First-principles data

InZnIr [Pnma, no. 62] was studied in r2SCAN meta-GGA, where its unit cell volume equals 199.6 Å³, its number of formula units Z equals 4 and its volume per atom equals 16.63 Å³. HfBa2S4 [I4/mmm, no. 139] was studied in r2SCAN meta-GGA, where its unit cell volume equals 385.0 Å³ and its number of atoms in the cell equals 14. GaBSb2 [P-4m2, no. 115] was studied in DFT (PBEsol), where its unit-cell volume (Z = 1) equals 91.41 Å³. Within r2SCAN meta-GGA, Al5Ir2Ce [Immm, no. 71] is found to have a volume of the unit cell (Z = 2) of 290.1 Å³. PtTe5 [C2/m, no. 12] was studied in r2SCAN+rVV10, where its volume of the unit cell equals 345.2 Å³ and its number of formula units Z equals 2. Within PET-OMAD-S (machine-learned potential), Al3Ru [P42/mnm, no. 136] is found to have a volume of the conventional unit cell (Z = 4) of 273.3 Å³ and a volume per atom of 17.08 Å³. Within r2SCAN meta-GGA, Cu2HgSiS4 [I-4] is found to have a unit-cell volume of 308.3 Å³ and a number of atoms in the cell of 16. Within DFT (PBEsol), CdHg4S2Se3 [I-4m2] (remark: doubtful: it relaxed to a cell whose proportions differ from the given one's by over 8%) is found to have a cell volume V of 548.3 Å³ and a number of formula units Z of 2. Within r2SCAN meta-GGA, Ga2Au2ZrCa [P-6m2, no. 187] is found to have a cell volume V of 121.4 Å³ and a number of formula units Z of 1. Within DFT-LDA, Al2ZnO4 spinel is found to have a volume of the conventional unit cell of 513.0 Å³, a number of formula units Z of 8 and a volume per atom of 9.160 Å³. Pb2RhF7 [P21/c] was studied in r2SCAN meta-GGA, where its unit-cell volume (40 atoms) equals 584.0 Å³. Within MACE-MPA-0 (machine-learned potential), Ru6Co [R-3m, no. 166] is found to have a cell volume V (hexagonal axes, Z = 3) of 286.6 Å³. Within PET-OMAD-S (machine-learned potential), VTaO5 [P21/m, no. 11] is found to have a unit cell volume of 179.2 Å³ and a number of formula units Z of 2. Within r2SCAN+D3(BJ)-ATM, tetragonal CdCu2GeSe4 is found to have a volume of the unit cell of 364.7 Å³ and a number of atoms in the cell of 16. Within B3LYP, Ga2Cd2AuAgTe6 [P1, no. 1] is found to have a unit cell volume (Z = 1) of 408.3 Å³. ZnIr2Li4Ge [P-4m2, no. 115] was studied in r2SCAN meta-GGA, where its unit cell volume (Z = 1) equals 104.2 Å³. GdNb3Te6 [Cm] was studied in r2SCAN meta-GGA, where its unit-cell volume (Z = 2) equals 580.6 Å³. Within DFT (PBEsol), Na4HF3 [Pm-3m, no. 221] is found to have a cell volume (8 atoms) of 101.2 Å³ and a volume per atom of 12.65 Å³. Al7ScN8 [Cm, no. 8] was studied in HSE06 hybrid DFT, where its unit cell volume equals 346.6 Å³ and its number of formula units Z equals 2. ZnCdSSe [P3m1, no. 156] was studied in DFT (PBEsol), where its cell volume V equals 93.48 Å³ and its number of atoms in the cell equals 4. CuBaSF [P4/nmm, no. 129] was studied in MS2, where its volume of the unit cell (8 atoms) equals 150.1 Å³. Within r2SCAN+SOC, AlCuCa [P4/nmm, no. 129] is found to have a unit cell volume (Z = 2) of 124.0 Å³ and a volume per atom of 20.66 Å³. Within r2SCAN+U+rVV10, MoV2Cl7 [C2/m, no. 12] is found to have a unit-cell volume (Z = 4) of 904.0 Å³. Within OFR2, PtTeSe [P3m1, no. 156] is found to have a cell volume of 67.01 Å³, a number of atoms in the cell of 3 and a volume per atom of 22.34 Å³.